DFT results

Y2Mo3Ge4 (P2_1/c, monoclinic) was studied in r²SCAN, intrinsic part, bands filled at 300 K, where its σSH (r2SCAN) equals -130 ħ/e S/cm and its r²SCAN intrinsic SHC for a spin current polarized along its flow direction equals 229 ħ/e S/cm.